First-principles data

| compound | space group | case | theory | remark | surface electron affinity [eV] |
|---|---|---|---|---|---|
| potassium neodymium tungsten oxide KNdW2O8 | C2/m, no. 12 | (010)-oriented surface, outermost layer Nd, subsurface 2 O and W, from the bulk band edges | r2SCAN | 4f levels left out | 1.3 |
| C7H9BrCuN | C2/c | (110) surface, ending in half a plane of H over H (out of CH), CH (out of C2H), H, H, half a plane of C, C, C (out of C2H), C (out of CH), 3 H, C, half a plane of H and C, from the bulk band edges | r²SCAN+rVV10 | - | 1.9 |
| Mg4P6N12Se | I-43m, no. 217 | (211)-oriented surface, outermost layer half a layer of N, subsurface N, from the bulk band edges | HSE06 | - | 0.8 |
| SnGeTe2 | Fdd2, no. 43 | (100)-oriented surface, d_slab = 10.8 Å | HSE06 | - | 4.3 |